C7H14ClN10O6Pr (P-1, no. 2) / r2SCAN+rVV10 / hole effective mass along a direction 3° from [1−10] 9.8 mₑ / effective mass of holes at 5° to the c-axis 38 mₑ
kesterite SnZnAg2Te4 / r2SCAN+rVV10 / effective hole mass parallel to the ab plane 0.48 mₑ / hole effective mass along c 0.34 mₑ
Li2AgYBr6 (C2) / r2SCAN+rVV10 / hole effective mass along a direction 13° from [101] 2.3 mₑ / hole effective mass along a direction 13° from [10−1] 5.6 mₑ / hole eff. mass (b direction) 5.6 mₑ
MnBeKS3 (Cmcm, no. 63) / r2SCAN meta-GGA / hole effective mass along c 0.67 mₑ / hole effective mass along a 1.6 mₑ
AlBeKH6 (P312, no. 149) / r2SCAN meta-GGA / effective hole mass parallel to the ab plane 2.7 mₑ / hole effective mass along c 3.0 mₑ
BaAgNpO5 (C2/c) / r2SCAN meta-GGA / hole effective mass along a direction 5° from [101] 2.4 mₑ / hole eff. mass (b direction) 5.8 mₑ / hole effective mass along a direction 8° from [10−1] 6.1 mₑ
MoHfRb2N4 (I-4, no. 82) / r2SCAN meta-GGA / effective hole mass parallel to the ab plane 0.89 mₑ / hole effective mass along c 1.5 mₑ
InYBa2Se5 (Cmc2_1, no. 36) / r2SCAN+rVV10 / hole eff. mass (b direction) 0.50 mₑ / hole effective mass along c 2.2 mₑ / hole effective mass along a 2.3 mₑ